r²SCAN gives phenacite (Be2SiO4) a cell volume (hexagonal axes, Z = 18) of 1109 Å³.